Calculated properties

a-B$_{12}$Co$_{15}$Fe$_{73}$ by DFT-r2SCAN (remark: a learned potential made the glass; some cells are partly ordered; this method failed its lab check) -> κ$_{L}$(300 K) 1 W/m·K
amorphous Fe67P18Si10Ni5 by DFT-r2SCAN (remark: a learned potential made the glass; this method failed its lab check) -> κ$_{L}$(300 K) 0.84 W/m·K
amorphous Fe67B26P7 by DFT-r2SCAN (remark: a learned potential made the glass; this method failed its lab check) -> κ$_{L}$(300 K) 0.81 W/m·K